{"compound": "sodium potassium bromide Na2K3Br5", "space_group": "C2/m", "method": "GAM", "volume of the unit cell [Å³]": 680.9, "number of formula units Z": 2}
{"compound": "Ba2Au3Sb3O8", "space_group": "R32", "method": "DFT-PBE", "volume of the unit cell (hexagonal axes, 48 atoms) [Å³]": 799.3, "volume per atom [Å³]": 16.65}
{"compound": "CdSiP2 chalcopyrite", "method": "hybrid DFT (HSE06)", "volume of the unit cell [Å³]": 340.0, "number of atoms in the cell": 16}
{"compound": "Co8SiGe3", "space_group": "P-6m2", "method": "PET-OMAD-S (machine-learned potential)", "volume of the unit cell [Å³]": 130.5, "number of formula units Z": 1}